Computed values

Compound	Space group	System	Method	Median MFP of heat-carrying phonons [nm]	Median speed of heat-carrying phonons [km/s]	Median lifetime of the phonons responsible for heat conduction [ps]
Sr3TbRhO6	R-3c	at 300 K	r²SCAN	28	2.9	8.3
Ag5BS4	Pmmn	at 300 K	r²SCAN	3.3	1.3	2.8
alpha-P₃N₅	C2/c, no. 15	at 600 K	r²SCAN	3.1	4.2	0.79
D03 Ta₃W	Fm3̄m, no. 225	at 300 K	r²SCAN	84	2.0	35
CdBeS₂	P4̄m2, no. 115	at 600 K	r²SCAN	26	2.7	11
Sc₃GaO₆	Cmc2₁, no. 36	at 600 K	r²SCAN	8.2	3.9	1.8
Ho3GaO6	Cmc21	at 600 K	r²SCAN	29	2.7	9.2
NiVO3	P-1	at 300 K	r2SCAN+U	50	3.9	11